tetragonal PdZnIn₄ in #123 by DFT-PBEsol => unit cell volume 131.7 Å³, number of atoms in the cell 6
tetragonal SrSnNbN₃ in #107 by DFT-r2SCAN => cell volume V 236.3 Å³, number of formula units Z 2
Pt2P2HS2Cl in Pc by DFT-r2SCAN => cell volume 326.2 Å³, number of formula units Z 2, volume per atom 20.39 Å³
monoclinic Hg₂ZnTe₃ in #9 by DFT-PBEsol => unit cell volume (24 atoms) 770.2 Å³
tetragonal Ca₂NiCu₃Ga₄ in #115 by DFT-PBEsol => cell volume (Z = 1) 167.8 Å³, volume per atom 16.78 Å³
Cu4Zn5 in I4/mmm by PET-MAD-S 1.6 (machine-learned potential) (remark: doubtful: it relaxed to a cell whose proportions differ from the given one's by over 8%) => unit-cell volume (Z = 2) 226.7 Å³
trigonal Be₂ZnCu₃ in #164 by PET-OMAD-S (machine-learned potential) => conventional cell volume 63.13 Å³, number of atoms in the cell 6, volume per atom 10.52 Å³
triclinic LiCuGeSe₃ in #1 by PET-OMat-S (machine-learned potential) => unit cell volume (Z = 2) 275.5 Å³
IrIn in C2/m by PET-MAD-S 1.6 (machine-learned potential) => unit cell volume 365.4 Å³, number of formula units Z 10
orthorhombic RbAg₂Cl₃ in #63 by r2SCAN+rVV10 => cell volume (24 atoms) 667.0 Å³, volume per atom 27.79 Å³
monoclinic CsRbK₂Sb₂O₅ in #8 by DFT-r2SCAN => conventional cell volume (22 atoms) 513.9 Å³
orthorhombic In₃BP₄ in #38 by DFT-PBEsol => volume of the unit cell 344.1 Å³, number of formula units Z 2
cubic BaCd in #221 by DFT-r2SCAN => unit-cell volume (Z = 1) 76.12 Å³
MoAlB MAB phase by DFT-PBE => volume of the unit cell 140.5 Å³, number of formula units Z 4
hexagonal SrAgAs in #194 by DFT (LDA) => unit cell volume (Z = 2) 139.7 Å³, volume per atom 23.28 Å³
tetragonal Sr₂TiRuO₆ in #123 by PET-OMat-S (machine-learned potential) => cell volume 123.3 Å³, number of formula units Z 1
tetragonal WMo₂Ni in #139 by DFT-PBEsol => cell volume 114.3 Å³, number of atoms in the cell 8, volume per atom 14.28 Å³
MgBeTe2 in I-42d by DFT-r2SCAN => volume of the conventional unit cell (16 atoms) 444.2 Å³
trigonal Mn₄Nb₂O₉ in #165 by revPBE+D3 (remark: D3 may have made this false) => cell volume 347.1 Å³, number of formula units Z 2
orthorhombic HfZn₂Ga₂ in #63 by DFT-r2SCAN => unit cell volume 320.6 Å³, number of atoms in the cell 20, volume per atom 16.03 Å³
hexagonal LiZrPt₂ in #194 by DFT-r2SCAN => cell volume V (Z = 2) 133.0 Å³
Li2MgGa in R-3m by DFT-r2SCAN => volume of the unit cell (hexagonal axes, 24 atoms) 418.8 Å³
tetragonal Y₂IrIn in #123 by DFT-r2SCAN => unit cell volume 93.33 Å³, number of atoms in the cell 4, volume per atom 23.33 Å³
triclinic Al₃Sc₆In₂GaN₁₂ in #2 by DFT-PBEsol => unit-cell volume 254.6 Å³, number of atoms in the cell 24